DFT results

Pd$_3$Ag$_2$Sb$_2$ (space group R-3m, #166)
functional: r2SCAN meta-GGA
second-order elastic constant C$_{11}$: 167 GPa
second-order elastic constant C$_{12}$: 120 GPa
second-order elastic constant C$_{13}$: 64.0 GPa
second-order elastic constant C$_{33}$: 152 GPa
second-order elastic constant C$_{44}$: 17.5 GPa
second-order elastic constant C$_{14}$: 17.6 GPa

NiSn$_2$ (space group Fm-3m, #225)
functional: r2SCAN meta-GGA
second-order elastic constant C$_{11}$: 160 GPa
second-order elastic constant C$_{12}$: 61.8 GPa
second-order elastic constant C$_{44}$: 32.1 GPa

Ca$_2$RhZn$_2$ (space group Immm, #71)
functional: r2SCAN meta-GGA
second-order elastic constant C$_{11}$: 116 GPa
second-order elastic constant C$_{12}$: 73.8 GPa
second-order elastic constant C$_{13}$: 21.2 GPa
second-order elastic constant C$_{22}$: 72.6 GPa
second-order elastic constant C$_{23}$: 24.0 GPa
second-order elastic constant C$_{33}$: 90.6 GPa